## L21 AlRh$_{2}$Mn
DFT (r2SCAN) results
unit cell volume (Z = 4): 216.9 Å³

## lanthanum iron oxide La$_{2}$Fe$_{2}$O$_{7}$ (space group No. 227)
DFT (r2SCAN) results
unit cell volume: 1104 Å³
number of formula units Z: 8

## YSO (space group Cmce)
DFT-PBEsol results
volume of the conventional unit cell: 386.8 Å³
number of atoms in the cell: 24

## hafnium vanadium carbide Hf$_{3}$V$_{11}$C$_{12}$ (space group No. 148)
DFT (r2SCAN) results
cell volume V (hexagonal axes, 156 atoms): 1629 Å³

## intermetallic Pt$_{2}$Pd$_{3}$ (space group No. 71)
DFT-PBE results
unit cell volume: 153.7 Å³
number of formula units Z: 2

## Ca2NI (space group P63/mmc)
r2SCAN+rVV10 results
conventional cell volume: 179.3 Å³
number of atoms in the cell: 8
volume per atom: 22.41 Å³

## barium strontium titanium oxide BaSr$_{2}$Ti$_{3}$O$_{9}$ (space group No. 164)
DFT (r2SCAN) results
unit-cell volume: 183.8 Å³
number of formula units Z: 1

## In$_{3}$MgAs$_{3}$Te (space group No. 160)
r2SCAN+rVV10 results
unit cell volume (hexagonal axes): 703.0 Å³
number of atoms in the cell: 24
volume per atom: 29.29 Å³

## PbCd2S3 (space group Imm2)
MACE-MPA-0 (machine-learned potential) results
volume of the unit cell: 350.8 Å³
number of atoms in the cell: 12

## CdAgCuSiS$_{2}$Te$_{2}$ (space group No. 5)
hybrid DFT (HSE06) results
conventional cell volume: 402.9 Å³
number of formula units Z: 2
volume per atom: 25.18 Å³

## SnGe$_{2}$CSi$_{8}$ (space group No. 1)
PET-OMAD-S (machine-learned potential) results
unit cell volume (12 atoms): 231.3 Å³
volume per atom: 19.27 Å³

## Mg2Sc2O5 (space group P2/m)
DFT (r2SCAN) results
unit cell volume: 814.3 Å³
number of formula units Z: 8
volume per atom: 11.31 Å³

## Li3VO4 (space group Pmn21)
DFT (r2SCAN) results
unit cell volume (Z = 2): 167.5 Å³
volume per atom: 10.47 Å³

## CsPaS3 (space group Pm-3m)
r2SCAN+rVV10 results
unit cell volume: 146.1 Å³
number of formula units Z: 1

## intermetallic CoNi$_{5}$ (space group No. 189)
SevenNet-0 (machine-learned potential) results
volume of the conventional unit cell: 65.38 Å³
number of formula units Z: 1

## scandium indium nitride Sc$_{2}$InN (space group No. 166)
DFT-PBEsol results
conventional cell volume (hexagonal axes): 200.4 Å³
number of atoms in the cell: 12

## Al3Ga2NPAs3 (space group Cm)
r2SCAN0+SOC results
unit cell volume (Z = 2): 385.0 Å³

## Ba2MgCdAu4Zn4 (space group C2/m)
DFT-PBEsol results
unit cell volume: 526.3 Å³
number of formula units Z: 2

## Pb$_{4}$TeSe$_{3}$ (space group No. 12)
DFT (r2SCAN) results
volume of the conventional unit cell (16 atoms): 492.2 Å³

## ScGaN2 (space group P3m1)
PET-MAD-S 1.6 (machine-learned potential) results
conventional cell volume: 51.49 Å³
number of formula units Z: 1

## Sc$_{2}$Cu$_{4}$Dy$_{2}$K$_{2}$S$_{9}$ (space group No. 12)
DFT (r2SCAN) results
cell volume (Z = 2): 764.9 Å³
volume per atom: 20.13 Å³

## AlV4S8 (space group F-43m)
r2SCAN+D3 results
cell volume: 893.9 Å³
number of formula units Z: 4
volume per atom: 17.19 Å³

## platinum palladium nickel silicide PtPdNiSi$_{6}$ (space group No. 44)
DFT-PBEsol results
conventional cell volume: 269.1 Å³
number of formula units Z: 2

## antifluorite Mg$_{2}$Ge (space group No. 225)
DFT-PBEsol results
unit cell volume (Z = 4): 258.2 Å³

## indium gallium phosphide In$_{2}$Ga$_{3}$P$_{5}$ (space group No. 160)
GFN1-xTB (tight binding) results
conventional cell volume (hexagonal axes): 711.1 Å³
number of atoms in the cell: 30

## zirconium bismuth telluride Zr$_{2}$BiTe (space group No. 187)
DFT (r2SCAN) results
volume of the unit cell (4 atoms): 101.3 Å³

## C$_{3}$H$_{5}$NTe$_{2}$ (space group No. 2)
r2SCAN+D3(BJ) results
unit cell volume: 332.6 Å³
number of atoms in the cell: 22

## lanthanum boride LaB$_{4}$ (space group No. 127)
PET-OMat (a learned potential that was trained on PBE), at its own relaxed structure and not DFT's results
conventional cell volume (Z = 4): 222.8 Å³
volume per atom: 11.14 Å³

## Cu3VSe4 (space group I-42m)
DFT-PBE results
unit-cell volume (16 atoms): 341.1 Å³
volume per atom: 21.32 Å³

## barium tin sulfide Ba$_{4}$SnS$_{5}$ (space group No. 87)
vdW-DF2 results
unit cell volume (20 atoms): 681.9 Å³

## TeSe$_{2}$ (space group No. 164)
rev-vdW-DF2 results
unit-cell volume (Z = 1): 81.00 Å³
volume per atom: 27.00 Å³

## SrCu2Si2 (space group Fmmm)
DFT (LDA) results
conventional cell volume: 325.2 Å³
number of atoms in the cell: 20